First-principles data

## TiW2 (I4/mmm)
DFT-r2SCAN results
hull distance: 43 meV/atom
cohesive energy per atom: 6.90 eV per atom
DOS at the Fermi level: 0.97 per eV per atom
bare Sommerfeld coefficient: 6.84 mJ/(mol K²)
crystal density: 14.44 g cm⁻³
ΔE_f with SOC: -0.015 eV per atom

## NbAuZnGa (Pmmm)
DFT-r2SCAN results
hull distance: 59 meV/atom
cohesive energy per atom: 3.81 eV per atom
DOS at the Fermi level: 0.36 per eV per atom
bare Sommerfeld coefficient: 3.36 mJ/(mol K²)
crystal density: 11.01 g cm⁻³
ΔE_f with SOC: -0.281 eV per atom

## ordered In0.3Ga0.7 (C2/m)
DFT-r2SCAN results
hull distance: 91 meV/atom
cohesive energy per atom: 2.62 eV per atom
DOS at the Fermi level: 0.37 per eV per atom
bare Sommerfeld coefficient: 0.88 mJ/(mol K²)
crystal density: 6.53 g cm⁻³

## TiCrC2 (P63/mmc)
DFT-r2SCAN results
hull distance: 60 meV/atom
cohesive energy per atom: 6.28 eV per atom
DOS at the Fermi level: 0.08 per eV per atom
bare Sommerfeld coefficient: 0.76 mJ/(mol K²)
crystal density: 5.65 g cm⁻³

## Cr5Si3B (P63/mcm)
DFT-r2SCAN results
hull distance: 35 meV/atom
cohesive energy per atom: 4.42 eV per atom
DOS at the Fermi level: 0.58 per eV per atom
bare Sommerfeld coefficient: 12.33 mJ/(mol K²)
crystal density: 5.93 g cm⁻³

## Y6NiTe2 (P-62m)
r2SCAN+rVV10 results
hull distance: 16 meV/atom
cohesive energy per atom: 4.80 eV per atom
DOS at the Fermi level: 0.69 per eV per atom
bare Sommerfeld coefficient: 14.58 mJ/(mol K²)
crystal density: 5.91 g cm⁻³
ΔE_f with SOC: -0.794 eV per atom

## PdAuV2S4 (P-3m1)
DFT-r2SCAN results
hull distance: 70 meV/atom
cohesive energy per atom: 4.41 eV per atom
DOS at the Fermi level: 0.45 per eV per atom
bare Sommerfeld coefficient: 8.40 mJ/(mol K²)
crystal density: 6.71 g cm⁻³
ΔE_f with SOC: -0.822 eV per atom

## Ba4PtHgI2 (P2/m)
r2SCAN+rVV10 results
hull distance: 19 meV/atom
cohesive energy per atom: 3.52 eV per atom
DOS at the Fermi level: 0.30 per eV per atom
bare Sommerfeld coefficient: 5.68 mJ/(mol K²)
crystal density: 6.08 g cm⁻³
ΔE_f with SOC: -1.183 eV per atom

## FeCo5 (C2/m)
DFT-r2SCAN results
hull distance: 71 meV/atom
cohesive energy per atom: 4.72 eV per atom
DOS at the Fermi level: 0.69 per eV per atom
bare Sommerfeld coefficient: 9.78 mJ/(mol K²)
crystal density: 8.83 g cm⁻³

## CuAu4Ga (Cmmm)
DFT-r2SCAN results
hull distance: 28 meV/atom
cohesive energy per atom: 3.48 eV per atom
DOS at the Fermi level: 0.29 per eV per atom
bare Sommerfeld coefficient: 4.02 mJ/(mol K²)
crystal density: 15.83 g cm⁻³
ΔE_f with SOC: -0.079 eV per atom

## MnAuAl (P4/mmm)
DFT-r2SCAN results
hull distance: 99 meV/atom
cohesive energy per atom: 3.73 eV per atom
DOS at the Fermi level: 0.34 per eV per atom
bare Sommerfeld coefficient: 2.37 mJ/(mol K²)
crystal density: 10.02 g cm⁻³
ΔE_f with SOC: -0.329 eV per atom

## Ba2In3GaAl4 (P-4m2)
DFT-r2SCAN results
hull distance: 37 meV/atom
cohesive energy per atom: 3.22 eV per atom
DOS at the Fermi level: 0.22 per eV per atom
bare Sommerfeld coefficient: 5.2 mJ/(mol K²)
crystal density: 5.13 g cm⁻³

## SrCaAg (C2/m)
DFT-r2SCAN results
hull distance: 13 meV/atom
cohesive energy per atom: 2.45 eV per atom
DOS at the Fermi level: 0.69 per eV per atom
bare Sommerfeld coefficient: 4.86 mJ/(mol K²)
crystal density: 3.67 g cm⁻³

## NpMn2 (Fd-3m)
DFT-r2SCAN results
hull distance: 41 meV/atom
cohesive energy per atom: 3.63 eV per atom
DOS at the Fermi level: 1.01 per eV per atom
bare Sommerfeld coefficient: 7.11 mJ/(mol K²)
crystal density: 11.14 g cm⁻³
ΔE_f with SOC: -0.020 eV per atom

## Ti6NbBi (Amm2)
DFT-r2SCAN results
hull distance: 38 meV/atom
cohesive energy per atom: 4.66 eV per atom
DOS at the Fermi level: 0.97 per eV per atom
bare Sommerfeld coefficient: 18.32 mJ/(mol K²)
crystal density: 6.71 g cm⁻³
ΔE_f with SOC: -0.039 eV per atom

## ZrMnFe (Imma)
DFT-r2SCAN results
hull distance: 53 meV/atom
cohesive energy per atom: 4.66 eV per atom
DOS at the Fermi level: 0.76 per eV per atom
bare Sommerfeld coefficient: 5.37 mJ/(mol K²)
crystal density: 7.29 g cm⁻³

## ZrTcSb (I4/mmm)
DFT-r2SCAN results
hull distance: 0.0 meV/atom
cohesive energy per atom: 5.38 eV per atom
DOS at the Fermi level: 0.69 per eV per atom
bare Sommerfeld coefficient: 4.86 mJ/(mol K²)
crystal density: 8.40 g cm⁻³
ΔE_f with SOC: -0.546 eV per atom

## FeCoAs (P-62m)
DFT-r2SCAN results
hull distance: 201 meV/atom
cohesive energy per atom: 4.12 eV per atom
DOS at the Fermi level: 0.28 per eV per atom
bare Sommerfeld coefficient: 1.98 mJ/(mol K²)
crystal density: 8.43 g cm⁻³

## LaSc2Cu6 (P6/mmm)
DFT-r2SCAN results
hull distance: 90 meV/atom
cohesive energy per atom: 4.07 eV per atom
DOS at the Fermi level: 0.70 per eV per atom
bare Sommerfeld coefficient: 14.94 mJ/(mol K²)
crystal density: 6.60 g cm⁻³

## Sc3Fe7Cu2 (R-3m)
DFT-r2SCAN results
hull distance: 78 meV/atom
cohesive energy per atom: 4.45 eV per atom
DOS at the Fermi level: 0.79 per eV per atom
bare Sommerfeld coefficient: 22.4 mJ/(mol K²)
crystal density: 6.33 g cm⁻³

## Fe2NbSi (Fm-3m)
DFT-r2SCAN results
hull distance: 161 meV/atom
cohesive energy per atom: 5.37 eV per atom
DOS at the Fermi level: 0.30 per eV per atom
bare Sommerfeld coefficient: 2.80 mJ/(mol K²)
crystal density: 7.71 g cm⁻³

## TmNiGa (Pnma)
DFT-r2SCAN results
hull distance: 0.0 meV/atom
DOS at the Fermi level: 0.54 per eV per atom
bare Sommerfeld coefficient: 3.84 mJ/(mol K²)
crystal density: 9.66 g cm⁻³

## Ca5Zn2 (C2/c)
DFT-r2SCAN results
hull distance: 10 meV/atom
cohesive energy per atom: 2.05 eV per atom
DOS at the Fermi level: 0.94 per eV per atom
bare Sommerfeld coefficient: 15.54 mJ/(mol K²)
crystal density: 2.36 g cm⁻³

## Mg3Ni2Ga2 (Pbcm)
DFT-r2SCAN results
hull distance: 32 meV/atom
cohesive energy per atom: 3.17 eV per atom
DOS at the Fermi level: 0.37 per eV per atom
bare Sommerfeld coefficient: 6.02 mJ/(mol K²)
crystal density: 4.81 g cm⁻³